DFT results

| compound | functional | surface energy [J/m²] | clearing potential [eV] | distance to a phase boundary [eV] | segregation energy [eV] |
|---|---|---|---|---|---|
| (001) surface of As-containing Si at −1% strain and a relative Sb chemical potential of −0.4 eV | VASP (PBE) | 0.736 | -0.877 | 0.48 | -1.12 |